DFT results

IrTaCa in #129 | r2SCAN meta-GGA | volume of the unit cell (Z = 2): 141.1 Å³ | volume per atom: 23.51 Å³
TiCuSbS4 in #62 | r2SCAN+rVV10 | unit cell volume (Z = 4): 582.1 Å³ | volume per atom: 20.79 Å³
SnSi11 in P-4m2 | GFN1-xTB (tight binding) | volume of the conventional unit cell (Z = 1): 272.2 Å³
LaAlO3 in Imma | DFT (PBEsol) | volume of the unit cell (20 atoms): 215.9 Å³ | volume per atom: 10.80 Å³
Rh2ScYTe2 in #115 | r2SCAN+rVV10 | unit cell volume (6 atoms): 129.2 Å³
Nb3GeO8 in #123 | r2SCAN meta-GGA | unit-cell volume (12 atoms): 125.0 Å³ | volume per atom: 10.42 Å³
Sn2Ru in #140 | PET-MAD-S 1.6 (machine-learned potential) | unit cell volume: 234.0 Å³ | number of formula units Z: 4 | volume per atom: 19.50 Å³
Hg2MgTe3 in #119 | DFT (PBEsol) | unit cell volume: 410.3 Å³ | number of atoms in the cell: 12
Sc2ZnO4 in #227 | rigid-ion Morse (force field) | unit cell volume: 663.3 Å³ | number of atoms in the cell: 56
α-quartz GeO2 in #152 | r2SCAN meta-GGA | cell volume (Z = 3): 122.5 Å³ | volume per atom: 13.61 Å³
vacancy-ordered double perovskite Cs2PtCl6 in Fm-3m | DFT (PBEsol) | conventional cell volume (Z = 4): 1063 Å³
Zn2CdSe2S in #9 | Stillinger-Weber (force field) | unit cell volume (24 atoms): 562.0 Å³